First-principles data

When MgInSn4 [C2/m] is calculated with r2SCAN, the mean Bader charge (Mg) is 1.46 e, the mean Bader charge (In) is -0.14 e and the mean Bader charge (Sn) is -0.33 e. When Ti2TaMo [F-43m] is calculated with r2SCAN, the density is 9.18 g/cm³. When La2Cu4AlSi3 [P-4m2] is calculated with r2SCAN, the shear modulus is 66.6 GPa, the Young's modulus is 166 GPa, the Poisson ratio is 0.24, the density is 6.17 g/cm³, the hydrostatic bulk modulus is 108 GPa and the universal anisotropy index is 0.51. When HfZn [Pm-3m] is calculated with r2SCAN, the density is 11.49 g/cm³, the mean distance to the nearest neighbour is 2.840 Å and the mean distance from Hf to its 12 nearest neighbours is 2.986 Å. We ran r2SCAN on NaSr3RuO6 [R-3c] (at 600 K) and found that its lattice thermal conductivity is 2.6 W/(m K), its isotopically pure lattice thermal conductivity is 2.6 W/(m K), its lattice thermal conductivity in 100 nm grains is 2.2 W/(m K), its lattice thermal diffusivity is 0.91 mm²/s, its isochoric heat capacity is 2.81 MJ/(m³ K) and its heat capacity weighted anharmonic linewidth percent of frequency is 4.0. When Cu15Al4Si [P4/mmm] is calculated with r2SCAN, the mean Bader charge (Cu) is -0.43 e, the mean Bader charge (Al) is 1.61 e and the mean Bader charge (Si) is 0.01 e. When monoclinic NbSb2(10-1) on a X1-La2SiO5(10-1) substrate is calculated with r²SCAN+rVV10 with HSE06 band edges (remark: this method failed a lab check: a barrier's change between two metals on one substrate), the electron barrier is 3.53 eV and the hole barrier is 2.71 eV. We ran r²SCAN+rVV10 shifted to the HSE06 gap on Rb2PuBr4F2 [C2/m] and found that its refractive index at long wavelengths is 1.77, its electronic permittivity is 3.13, its refractive index at 589 nm is 1.83, its birefringence at long wavelengths is 0.158, its birefringence at 589 nm is 0.219 and its onset of direct absorption at 1 per μm is 2.51 eV. We ran r²SCAN+rVV10 on orthorhombic Cu2GeTe3(101)/hexagonal Ru(0001) and found that its work of separation is 2.51 J/m², its shortest distance across is 2.45 Å and its contact potential is -0.593 eV. When La5Rh3 [P-1] is calculated with r2SCAN, the plasma frequency is 1.90 eV, the rms Fermi velocity is 2.36 ×10⁵ m/s, the resistivity times mean free path is 34.6 ×10⁻¹⁶ Ω m², the lowest plasma frequency is 1.71 eV, the highest plasma frequency is 2.01 eV and the resistivity times mean free path along best axis is 30.6 ×10⁻¹⁶ Ω m². We ran r²SCAN+rVV10 on Ba2PoI2 [P-3m1] and found that its electron density of states mass is 1.2 m_e, its effective density of conduction states at 300 K is 3.3e+19 per cm³, its distance to the next conduction band is 1.51 eV, its hole mass is 1.9 m_e, its hole density of states mass is 3.3 m_e and its effective density of valence states at 300 K is 1.5e+20 per cm³. We ran r2SCAN on HfO2 with a crystalline WZrN2 metal gate, with 4.5 interfacial O atoms per nm² (remark: a learned potential made the glass; this method failed its lab check) and found that its effective work function is 4.341 eV.